{"formula": "CaZnH4", "sg": "Cmmm, orthorhombic", "xc": "SevenNet-l3i5 (machine-learned potential)", "remark": "doubtful: it relaxed to a cell whose proportions differ from the given one's by over 8%", "unit cell volume [Å³]": 135.5, "number of atoms in the cell": 12}
{"formula": "Ag2AsOF5", "sg": "Imm2, orthorhombic", "xc": "SevenNet-l3i5 (machine-learned potential)", "unit cell volume (Z = 2) [Å³]": 329.8}
{"formula": "HfS2 (hafnium disulfide)", "sg": "Pca21, orthorhombic", "xc": "PBEsol", "unit cell volume (Z = 4) [Å³]": 229.7}
{"formula": "ScIn3AlN5", "sg": "R3m", "xc": "r2SCAN", "unit cell volume (hexagonal axes) [Å³]": 429.8, "number of atoms in the cell": 30, "volume per atom [Å³]": 14.33}